compound & space group & system & functional & remark & result \\
\hline
Ti5MoN6 & C2/m, No. 12 & dilute oxygen on the nitrogen site (O_N) & r2SCAN meta-GGA & with a chemical potential of -1.09 eV for the replaced atom & solution energy relative to the elemental solute -2.90 eV \\
Tb2Se3 & Pnma, No. 62 & - & r2SCAN meta-GGA & - & m*_h,∥c 0.37 m₀; hole mass along the a-axis 0.73 m₀; m_h* (∥ b) 1.7 m₀ \\
MgLa3Fe & Pm-3m, No. 221 & - & MACE-MPA-0 (machine-learned potential) & - & formation energy -0.02 eV per atom \\
TiSi3C4 & Pmm2, No. 25 & +1% biaxial strain in the (001) plane & r2SCAN meta-GGA & - & V/N 11.1 Å³/atom \\